Formula & Symmetry & Method & Result \\
\hline
V4As3 & C2/m & r2SCAN & unit cell volume 434.8 Å³; number of atoms in the cell 28 \\
hexagonal HfN & P6_3/mmc, no. 194 & r2SCAN & unit cell volume (8 atoms) 93.04 Å³ \\
L12 ScAl3 & - & r²SCAN+rVV10 & unit cell volume 67.88 Å³; number of formula units Z 1; volume per atom 16.97 Å³ \\
monoclinic Sc6HfTi3N8 & Cm, no. 8 & PBEsol & unit cell volume (36 atoms) 426.6 Å³; volume per atom 11.85 Å³ \\
rhombohedral BaPdZnAl & R3m, no. 160 & HSEsol+SOC & unit cell volume (hexagonal axes, Z = 3) 292.9 Å³ \\
Mn2InTaO6 & R3 & PBEsol & unit cell volume (hexagonal axes, Z = 3) 348.9 Å³ \\
tetragonal TbScGe & I4/mmm, no. 139 & r2SCAN & unit cell volume (Z = 4) 279.6 Å³ \\
orthorhombic Ge2S3F2 & C222_1, no. 20 & r²SCAN+rVV10 & unit cell volume (Z = 20) 2667 Å³; volume per atom 19.05 Å³ \\